DFT results

Calculations on CuAuGeSe3 (Iba2) with r2SCAN+rVV10 yield a unit-cell volume of 1157 Å³ and a number of atoms in the cell of 48.
Calculations on 2H delafossite copper(I) aluminate with PBEsol yield a volume of the unit cell (Z = 2) of 79.37 Å³.
With PET-OMAD-S+D3(BJ) (machine-learned potential), we obtain for Mg3PN3 (P63/mmc) a cell volume (14 atoms) of 179.2 Å³.
With PBEsol, we obtain for Pb2ZrTiO6 (lead zirconate titanate 50/50) (Pmm2) a unit cell volume of 135.9 Å³, a number of atoms in the cell of 10 and a volume per atom of 13.59 Å³.